First-principles data

formula; symmetry; functional; theoretical fundamental gap including spin–orbit effects [eV]
Ca5MgCl12; C2/m, No. 12; DFT-HSE06; 6.70
ScPtGaAl; C2/m, No. 12; DFT-r2SCAN; 0.00